Computed values

## La3Si2 (space group #71)
r2SCAN meta-GGA results
E_hull: 54 meV atom⁻¹
cohesion energy: 4.89 eV/atom
total density of states (TDOS) at E_F: 0.72 per eV per atom
γ_band: 8.50 mJ/(mol K²)
mass density: 5.60 g cm⁻³
lab value: La3Si2 (P4/mbm): density = 5.633 g/cm³ (X-ray)

## Ti8Al (space group I4/mmm)
r2SCAN meta-GGA results
E_hull: 54 meV atom⁻¹
cohesion energy: 4.64 eV/atom
total density of states (TDOS) at E_F: 1.03 per eV per atom
γ_band: 21.87 mJ/(mol K²)
mass density: 4.42 g cm⁻³

## PdV2Te6 (space group C2/m)
r2SCAN+rVV10 results
E_hull: 70 meV atom⁻¹
cohesion energy: 3.67 eV/atom
total density of states (TDOS) at E_F: 0.63 per eV per atom
γ_band: 13.41 mJ/(mol K²)
mass density: 6.92 g cm⁻³
SOC-corrected formation energy: -0.412 eV/atom

## Hf4Co3Al16 (space group P4/mmm)
r2SCAN meta-GGA results
E_hull: 64 meV atom⁻¹
cohesion energy: 4.62 eV/atom
total density of states (TDOS) at E_F: 0.32 per eV per atom
γ_band: 17.5 mJ/(mol K²)
mass density: 6.02 g cm⁻³
SOC-corrected formation energy: -0.393 eV/atom

## bismuth (Bi) (space group #63)
r2SCAN+rVV10 results
E_hull: 75 meV atom⁻¹
cohesion energy: 2.47 eV/atom
total density of states (TDOS) at E_F: 0.37 per eV per atom
γ_band: 0.86 mJ/(mol K²)
mass density: 10.31 g cm⁻³
SOC-corrected formation energy: 0.081 eV/atom
lab value: Bi (R-3m): cohesive energy = 2.16 eV per atom (enthalpy of atomization), Sommerfeld coefficient = 0.008 mJ/(mol K²); Bi (arsenic structure, R-3m): density = 9.75 g/cm³

## AgAu8Zn6 (space group #148)
r2SCAN meta-GGA results
E_hull: 52 meV atom⁻¹
cohesion energy: 2.76 eV/atom
total density of states (TDOS) at E_F: 0.27 per eV per atom
γ_band: 9.6 mJ/(mol K²)
mass density: 13.32 g cm⁻³
SOC-corrected formation energy: -0.155 eV/atom

## Ti5MnFe6 (space group #71)
r2SCAN meta-GGA results
E_hull: 65 meV atom⁻¹
cohesion energy: 4.70 eV/atom
total density of states (TDOS) at E_F: 0.86 per eV per atom
γ_band: 24.4 mJ/(mol K²)
mass density: 6.49 g cm⁻³

## La2NiAl (space group #160)
r2SCAN meta-GGA results
E_hull: 92 meV atom⁻¹
cohesion energy: 4.34 eV/atom
total density of states (TDOS) at E_F: 1.02 per eV per atom
γ_band: 9.60 mJ/(mol K²)
mass density: 6.16 g cm⁻³

## LaPtAl4Ge2 (space group #166)
r2SCAN meta-GGA results
E_hull: 0.0 meV atom⁻¹
cohesion energy: 4.74 eV/atom
total density of states (TDOS) at E_F: 0.18 per eV per atom
γ_band: 3.52 mJ/(mol K²)
mass density: 5.95 g cm⁻³
SOC-corrected formation energy: -0.773 eV/atom

## Sc2Ni3PtGa2 (space group P3m1)
r2SCAN meta-GGA results
E_hull: 47 meV atom⁻¹
cohesion energy: 4.88 eV/atom
total density of states (TDOS) at E_F: 0.68 per eV per atom
γ_band: 12.80 mJ/(mol K²)
mass density: 8.32 g cm⁻³
SOC-corrected formation energy: -0.702 eV/atom

## Zn5Ga2 (space group #139)
r2SCAN meta-GGA results
E_hull: 64 meV atom⁻¹
cohesion energy: 1.80 eV/atom
total density of states (TDOS) at E_F: 0.28 per eV per atom
γ_band: 4.55 mJ/(mol K²)
mass density: 7.27 g cm⁻³

## AgSe (space group #15)
r2SCAN meta-GGA results
E_hull: 26 meV atom⁻¹
cohesion energy: 2.78 eV/atom
total density of states (TDOS) at E_F: 0.35 per eV per atom
γ_band: 1.64 mJ/(mol K²)
mass density: 6.88 g cm⁻³

## Mg2Co2AgZn5 (space group P4/mbm)
r2SCAN meta-GGA results
E_hull: 140 meV atom⁻¹
cohesion energy: 2.30 eV/atom
total density of states (TDOS) at E_F: 0.34 per eV per atom
γ_band: 8.0 mJ/(mol K²)
mass density: 6.68 g cm⁻³

## LiPuN2 (space group I41/amd)
r2SCAN meta-GGA results
E_hull: 0.0 meV atom⁻¹
cohesion energy: 4.70 eV/atom
total density of states (TDOS) at E_F: 0.30 per eV per atom
γ_band: 2.88 mJ/(mol K²)
mass density: 8.96 g cm⁻³
SOC-corrected formation energy: -1.188 eV/atom

## La2Ru3Sn5 (space group #72)
r2SCAN meta-GGA results
E_hull: 4 meV atom⁻¹
cohesion energy: 4.82 eV/atom
total density of states (TDOS) at E_F: 0.22 per eV per atom
γ_band: 5.1 mJ/(mol K²)
mass density: 8.67 g cm⁻³
SOC-corrected formation energy: -0.517 eV/atom

## La2Pt3Zn2 (space group #63)
r2SCAN meta-GGA results
E_hull: 0.0 meV atom⁻¹
cohesion energy: 5.00 eV/atom
total density of states (TDOS) at E_F: 0.54 per eV per atom
γ_band: 8.89 mJ/(mol K²)
mass density: 11.22 g cm⁻³
SOC-corrected formation energy: -0.985 eV/atom